Computed values

amorphous Hf60Ti35Lu5 oxide | r2SCAN (remark: a learned potential made the glass) | static k value: 22.238
glassy 76HfO$_{2}$-11ZrO$_{2}$-7SiO$_{2}$-6TiO$_{2}$ (mol%) | r2SCAN (remark: a learned potential made the glass) | static k value: 18.574
glassy 79HfO$_{2}$-13.3ZrO$_{2}$-2.6Lu$_{2}$O$_{3}$-5.1SiO$_{2}$ (mol%) | r2SCAN (remark: a learned potential made the glass) | static k value: 18.909
glassy As$_{19}$Ge$_{9}$S$_{72}$ | r2SCAN (remark: a learned potential made the glass) | static k value: 6.624
glassy 27.5Al$_{2}$O$_{3}$-55.1HfO$_{2}$-17.4Ta$_{2}$O$_{5}$ (mol%) | r2SCAN (remark: a learned potential made the glass) | static k value: 15.8
glassy 80SiO$_{2}$-14.3La$_{2}$O$_{3}$-5.7ZrO$_{2}$ (mol%) | r2SCAN (remark: a learned potential made the glass) | static k value: 9.31
glassy 90.7SiO$_{2}$-9.3B$_{2}$O$_{3}$ (mol%) | r2SCAN (remark: a learned potential made the glass) | static k value: 3.775
amorphous Sb27Ge20Se53 | r2SCAN (remark: a learned potential made the glass) | static k value: 23.076
glassy 46Al$_{2}$O$_{3}$-54SiO$_{2}$ (mol%) | r2SCAN (remark: a learned potential made the glass) | static k value: 6.733
glassy 69TiO$_{2}$-18PbO-13SiO$_{2}$ (mol%) | r2SCAN (remark: a learned potential made the glass) | static k value: 24.336
glassy 46.6ZrO$_{2}$-22.7Ta$_{2}$O$_{5}$-30.7TiO$_{2}$ (mol%) | r2SCAN (remark: a learned potential made the glass) | static k value: 22.651
glassy 65.8HfO$_{2}$-26.8Y$_{2}$O$_{3}$-7.4La$_{2}$O$_{3}$ (mol%) | r2SCAN (remark: a learned potential made the glass) | static k value: 19.572